Q: What does r2SCAN with HSE06 band edges give for a Te-for-As substitution in monoclinic zinc diarsenide (site 4e at 0.39 0.58 0.72, in the growth that favours it most)?
A: The formation energy E_f of the defect with charge +1 for a Fermi level at the top of the valence band is 0.63 eV, the formation energy E_f of the defect with charge 0 for a Fermi level at the top of the valence band is 1.19 eV and the formation energy E_f of the defect with charge -1 for a Fermi level at the top of the valence band is 1.97 eV.

Task: estimate the r2SCAN result for ScPd4Sn (C2/m, no. 12).
Answer: reflectivity at 450 nm 45 %, reflectivity at 550 nm 51 %, reflectivity at 633 nm 57 % and reflectivity at 650 nm 58 %

Q: What does r2SCAN give for RbCa(NH2)3 (C2/c, no. 15)?
A: The formation energy relative to the convex hull is 0.0 meV atom⁻¹, the cohesion energy is 3.42 eV atom⁻¹ and the calculated density is 2.23 g/cc.

Q: What does HSE06 + spin-orbit coupling give for half-Heusler ScNiBi (F-43m, no. 216)?
A: The S (undoped, τ ∝ 1/DOS, 300 K) is 277 μV/K, the S (undoped, τ ∝ 1/DOS, 600 K) is 157 μV/K and the S (undoped, τ ∝ 1/DOS, 900 K) is 116 μV/K.

Task: estimate the r2SCAN result for KLi2TlF6 (R3, no. 146).
Answer: formation energy relative to the convex hull 54 meV atom⁻¹, cohesion energy 3.80 eV atom⁻¹, calculated density 4.87 g/cc and formation energy per atom including spin-orbit coupling -2.652 eV atom⁻¹

Q: What does r2SCAN give for a (100)-oriented surface of Sc3CoC4 (Immm, no. 71) (Sc3CoC4-terminated, with Sc3CoC4 beneath)?
A: The WF is 3.67 eV.

Q: What does r2SCAN+rVV10 with HSE06 band edges give for the Te vacancy in smirnite (Bi2O2(TeO3)) (remark: further charges may be stable)?
A: The trap level Et − Ev (+2/+1) is 1.23 eV, the trap depth Ec − Et (+2/+1) is 1.91 eV, the trap level Et − Ev (+1/−1) is 1.38 eV, the trap depth Ec − Et (+1/−1) is 1.76 eV, the trap level Et − Ev (−1/−4) is 1.59 eV and the trap depth Ec − Et (−1/−4) is 1.55 eV.

Task: estimate the r2SCAN result for Y2Ni2Pt5Zn (P4/mbm, no. 127).
Answer: electric field gradient Vzz at Zn -3.84 ×10²¹ V/m², (Vxx − Vyy)/Vzz at the Zn site 0.00, magnitude of the Zn quadrupole coupling constant 11.3 MHz and highest-frequency Zn NQR line 3.40 MHz

Q: What does PBEsol give for LiIBr2 (R-3m, no. 166)?
A: The elastic constant C44 is -2.46 GPa.

Task: estimate the PET-OMATPES (a learned potential that was trained on r2SCAN), at its own relaxed structure and not DFT's result for La5Ge3 (P63/mcm, no. 193).
Answer: enthalpy of formation -0.83 eV atom⁻¹

Q: What does r2SCAN give for Y2Ir2Sn (C2/c, no. 15)?
A: The density of states at the Fermi level with spin-orbit coupling is 0.67 per eV per atom.

Q: What does PBEsol+DMFT give for TiVRhGa (F-43m, no. 216)?
A: The long-time d-shell moment in the paramagnet (maximum over sites) is 2.575 Bohr magnetons and the largest instantaneous d-shell moment m_inst is 2.922 Bohr magnetons.

Q: What does r2SCAN give for ZrNi3 on GaSb(110)?
A: The interfacial energy γ is 0.74 J/m^2.

Task: estimate the r2SCAN+rVV10 result for Y4BiSb2Se (P2/m, no. 10) (remark: metallic, and in good metals electrons carry most of the heat).
Answer: bulk/shear modulus ratio 1.60, longitudinal speed of sound 4.39 km/s, shear wave velocity 2.56 km/s, Debye velocity 2.84 km/s, characteristic Debye temperature Θ 277 K and minimal lattice thermal conductivity (k_min) 0.57 W/(m K)

Task: estimate the r2SCAN result for Na2Mg2Zr8Cd3N4 (P-3m1, no. 164).
Answer: net spin moment 0.00 μ_B/atom

Task: estimate the r2SCAN+U result for Cs4CdNi3F12 (R-3m, no. 166).
Answer: shear modulus of elasticity 24.8 GPa, tensile modulus 64.4 GPa, Poisson's ratio 0.30, calculated density 5.21 g/cc, bulk modulus 53.8 GPa and Ranganathan–Ostoja-Starzewski anisotropy index 0.07

Task: estimate the r2SCAN result for La4RuAg2 (C2/m).
Answer: shear modulus of elasticity 10.5 GPa, tensile modulus 28.8 GPa, Poisson's ratio 0.36, calculated density 6.91 g/cc, bulk modulus 24.8 GPa and Ranganathan–Ostoja-Starzewski anisotropy index 5.2

Q: What does RPA@r2SCAN give for V7Pd (I4/mmm, no. 139)?
A: The enthalpy of formation is -0.11 eV atom⁻¹.

Task: estimate the r2SCAN+rVV10 result for Sr3Ag2Sb4 (C2/m, no. 12).
Answer: Fermi-level density of states 0.058 per eV per atom

Q: What does r2SCAN+D3(BJ) give for AsP3O4F4 (P1, no. 1) (remark: doubtful: it relaxed to a cell whose proportions differ from the given one's by over 8%)?
A: The reciprocal of the direction-averaged inverse hole effective mass is 1.853 m0, the ω_max(Γ) of the simulation cell is 930.6 cm-1 and the ΔE_mix vs. Cc AsOF and Cc POF is -3.673 meV atom⁻¹.

Task: estimate the r2SCAN result for PtAlO4 (I41md, no. 109).
Answer: density of states at the Fermi level with spin-orbit coupling 0.17 per eV per atom and E_coh (SOC) 5.05 eV atom⁻¹

Task: estimate the r2SCAN with HSE06 band edges result for the Mg vacancy in MgAs2 (I4122, no. 98) (remark: further charges may be stable).
Answer: number of unpaired spins in charge state +2 0.00, number of unpaired spins in charge state 0 0.00, number of unpaired spins in charge state -1 1 and number of unpaired spins in charge state -2 0.00

Task: estimate the r2SCAN result for URhGa (P-62m).
Answer: net spin moment 0.00 μ_B/atom
Experimentally, URhGa (P-62m) has a saturation moment per atom of 0.13 μB (Fe2P type, polycrystal, 4.2 K, spontaneous moment).

Q: What does r2SCAN give for PrMgNi4H4 (Pmn21, no. 31)?
A: The C11 is 201 GPa, the C12 is 73.9 GPa, the C13 is 83.1 GPa, the C22 is 173 GPa, the C23 is 97.8 GPa and the C33 is 172 GPa.